{"formula": "Pd5Au2Zn2", "sg": "C2/m, no. 12", "case": "(0 1 0) slab, 6.0 Å thick", "xc": "HSE06", "remark": "doubtful: it includes the strain energy of another functional's geometry", "surface energy [J m-2]": 1.32}
{"formula": "Ra3(AsO4)2", "sg": "P-3m1, no. 164", "xc": "r²SCAN", "cell volume per atom [Å^3/atom]": 18.1}
{"formula": "CaAgAu4In2", "sg": "R-3m, no. 166", "xc": "r²SCAN", "mean Bader charge on calcium atoms [e]": 1.44, "mean Bader charge on silver atoms [e]": 0.19, "mean Bader charge on gold atoms [e]": -0.74, "mean Bader charge on indium atoms [e]": 0.67}
{"formula": "SrSnSe2", "sg": "Pmn21, no. 31", "xc": "r2SCAN+rVV10 shifted to the HSE06 gap", "n∞": 3.37, "electronic dielectric constant": 11.3, "refractive index at 589 nm": 3.98, "static electronic birefringence": 0.716, "birefringence Δn at 589 nm": 0.977, "absorption threshold for vertical transitions at α = 1 μm⁻¹ [eV]": 1.00}
{"formula": "LaZr35", "sg": "P-6m2, no. 187", "case": "dilute limit of La doping", "xc": "r²SCAN", "dissolution energy of the dopant [eV]": 0.78, "dopant ΔH_sol at saturation [eV]": 0.78, "solute misfit volume ΔV [Å^3]": 8.9, "vacancy–solute binding energy Eb [eV]": 0.48}
{"formula": "ScAu deposited on AlGaN2(000-1)", "xc": "r²SCAN", "interfacial energy [J m-2]": 0.35}
{"formula": "Na2CrZrSe4", "sg": "P2/m, no. 10", "xc": "HSE06", "calculated energy gap for one spin direction [eV]": 1.56}
{"formula": "MgHf2Ni2", "sg": "P4/mbm, no. 127", "case": "(1 0 0) slab, 7.2 Å thick", "xc": "rMS-RPBEl", "D(E) averaged from about 0.2 eV below to about 0.2 eV above EF [states/eV per atom]": 0.784}